[DFT (LDA)] SnInAg6 [P4/mmm, No. 123]: unit-cell volume (8 atoms) = 138.8 Å³
[r2SCAN+U] Mn8Ba8O21 [Pm, No. 6]: volume of the unit cell = 526.9 Å³, number of atoms in the cell = 37
[PET-MAD-S 1.6 (machine-learned potential)] B2 MoW: conventional cell volume (2 atoms) = 31.81 Å³
[DFT-r2SCAN] BeTa [Cmcm, No. 63]: unit cell volume (8 atoms) = 104.3 Å³
[DFT-r2SCAN] Ge3N4 [P6_3/m, No. 176]: unit cell volume = 715.7 Å³, number of formula units Z = 8
[DFT-PBEsol] ScPb2PSe6 [Fm-3m]: unit cell volume = 974.3 Å³, number of formula units Z = 4
[DFT-PBEsol] Pb2SrTl2Se4 [C2/m, No. 12]: unit cell volume = 551.3 Å³, number of formula units Z = 2
[PBE+D3(BJ)] hexagonal HgO: volume of the conventional unit cell (Z = 3) = 101.6 Å³
[DFT-r2SCAN] Al9Pt2Ca [I4_1/amd, No. 141]: volume of the unit cell (48 atoms) = 811.7 Å³, volume per atom = 16.91 Å³
[DFT-r2SCAN] Rh3Ti4 [R-3, No. 148]: volume of the conventional unit cell (hexagonal axes) = 622.4 Å³, number of formula units Z = 6, volume per atom = 14.82 Å³
[SevenNet-l3i5 (machine-learned potential)] ZnAl2Mg5 [Amm2, No. 38]: unit cell volume = 317.8 Å³, number of formula units Z = 2
[revTPSS] IrMg2 [I4/mmm, No. 139]: unit cell volume = 98.70 Å³, number of atoms in the cell = 6
[DFT (LDA)] LaSr2LiSe4 [P2/m, No. 10]: cell volume (Z = 1) = 215.3 Å³
[MACE-MPA-0+D3(BJ) (machine-learned potential)] marcasite RuP2: unit cell volume = 85.87 Å³, number of atoms in the cell = 6
[DFT-r2SCAN] LaRuBH [P4/nmm]: volume of the unit cell = 125.8 Å³, number of atoms in the cell = 8, volume per atom = 15.73 Å³
[r2SCAN+rVV10] LaLiPo2 [R-3m, No. 166]: cell volume V (hexagonal axes) = 402.1 Å³, number of formula units Z = 3, volume per atom = 33.51 Å³